HgS2Zn (P3m1) by Stillinger-Weber (force field) → elastic stiffness constant C44 22.94 GPa, ν_H 0.354, polycrystalline longitudinal sound velocity 4.499 km/s, polycrystalline shear wave velocity 2.139 km/s, elastic Debye temperature θ_D 254.5 K
wurtzite BP (P63mc), at 8 GPa by DFT-PBEsol → elastic stiffness constant C13 46.46 GPa, elastic stiffness constant C33 520.0 GPa, elastic stiffness constant C44 138.2 GPa, ν_H 0.164, polycrystalline longitudinal sound velocity 11.70 km/s, polycrystalline shear wave velocity 7.420 km/s; vs experimental value: BP (F-43m) at ambient pressure: Poisson's ratio 0.19
dhcp FeH by DFT-r2SCAN → mean atomic volume 6.8 Å^3/atom
CaO6PbTi2 (R3) by DFT-HSE06 → calculated bandgap 3.53 eV
As4BaCu4K (Cmmm) by r²SCAN+rVV10, for the best-conducting or the mean polarisation (remark: above a zero of ε1 at 0.64 eV that is too damped to count) → energy of the first plasmon for the polarisation of highest conductivity or averaged over polarisations 12.18 eV
cubic BiLi3 by PBE+D3 → m_e* 0.33 m0
zinc-blende AlP (F-43m), -4.5% biaxial strain in the (001) plane, other dimensions held by GW (G₀W₀@PBE) → calculated smallest valence-to-conduction band gap at the same k-point 4.471 eV; vs experimental value: unstrained AlP (zincblende, F-43m): smallest direct gap 3.62 eV (300 K, excitonic gap, photoluminescence)
AgH2Li (P42/mcm) by r²SCAN+rVV10 → ρ 4.03 g/cm3, energy of cohesion 2.38 eV/atom
AgF6ScTl2 (Fm-3m) by DFT-r2SCAN → ρ 6.58 g/cm3
O3Sn2Zn (P-3m1) by DFT-r2SCAN → calculated bandgap 0.00 eV
CsVN2 (Fd-3m) by DFT-HSE06 → calculated bandgap 1.26 eV
AlBaH2 (R-3m) by DFT-r2SCAN → E_form -0.49 eV/atom
GaMn3NiZn (Immm) by DFT-r2SCAN → ρ 7.26 g/cm3, energy relative to the most stable decomposition products 26 meV/atom, energy of cohesion 3.31 eV/atom, DOS at the Fermi level 0.36 per eV per atom
FeMnO6Y2 (P21/c) by r²SCAN+U → largest atomic magnetic moment 3.94 μ_B, magnetisation μ_0M 0.00 T, energy of the lowest non-ferromagnetic order relative to the ferromagnetic state -73 meV per magnetic atom
Cl2F2Tc (I-42m) by DFT-r2SCAN → largest atomic magnetic moment 1.63 μ_B, magnetisation μ_0M 0.00 T, energy of the lowest non-ferromagnetic order relative to the ferromagnetic state -62.9 meV per magnetic atom
HfCd (P4/nmm) by DFT-r2SCAN → E_form -0.10 eV/atom
NaMgMoF6 (P42nm) by r²SCAN+U → E_form -3.21 eV/atom
Fe3Ni (Pm-3m) by DFT-r2SCAN → E_form -0.04 eV/atom
Cs2O3Pb2 (I213) by r²SCAN, static, by perturbation theory → powder-averaged static SHG coefficient 1.13 pm/V, largest static nonlinear optical coefficient d for parallel polarisations 1.54 pm/V
Cs3O18Sb5Zn4 (P-62c) by r²SCAN+rVV10 → ρ 4.97 g/cm3, energy relative to the most stable decomposition products 47 meV/atom, energy of cohesion 4.17 eV/atom
BaBi2Sr (Pmma) by r²SCAN, for the best-conducting or the mean polarisation (remark: above a zero of ε1 at 3.05 eV that is too damped to count) → energy of the first plasmon for the polarisation of highest conductivity or averaged over polarisations 5.51 eV
AsB2Sb (P-4m2), +3.6% biaxial strain in the (001) plane, other dimensions held by PW91 → calculated bandgap 0.58 eV
STeZn2 (P3m1) by PBE0@PBE → calculated bandgap 1.84 eV; vs experimental value: ZnS0.5Te0.5 (alloy): band gap 2.36 eV
F2OScTl (P4/mmm) by DFT-PBEsol → net magnetic moment μ 0.00 μB/atom